Simulation summary

Q: What does PBEsol+DMFT give for tetragonal LaFeIrSi₂ (1 0 0) in I4̄m2 (t_film = 8.1 Å)?
A: The coefficient of the T-linear term in the electronic heat capacity is 46.300 mJ/(mol K²).

Task: estimate the PBEsol+DMFT result for the (100) surface of Y2Pd2Cu3 in C2/m (8.9 Å film).
Answer: coefficient of the T-linear term in the electronic heat capacity 7.749 mJ/(mol K²)

Q: What does PBEsol+DMFT give for Sc2RuNi in P4/mmm (at 20 GPa)?
A: The coefficient of the T-linear term in the electronic heat capacity is 3.456 mJ/(mol K²).

Q: What does PBEsol+DMFT give for VTa2NbC4 in Pmmm?
A: The coefficient of the T-linear term in the electronic heat capacity is 8.696 mJ/(mol K²).

Q: What does PBEsol+DMFT give for Hf4MnFe3 in P4/mmm (at 8 GPa)?
A: The coefficient of the T-linear term in the electronic heat capacity is 17.808 mJ/(mol K²).

Task: estimate the PBEsol+DMFT result for orthorhombic ReNi₂ in Cmcm.
Answer: coefficient of the T-linear term in the electronic heat capacity 5.283 mJ/(mol K²)

Q: What does PBEsol+DMFT give for tetragonal ScRhSnAl₄ in P4/mmm (-1% equibiaxial strain in (100))?
A: The coefficient of the T-linear term in the electronic heat capacity is 5.432 mJ/(mol K²).

Task: estimate the PBEsol+DMFT result for monoclinic Ni₂V₂Se₃S₃ in Pm.
Answer: coefficient of the T-linear term in the electronic heat capacity 19.81 mJ/(mol K²)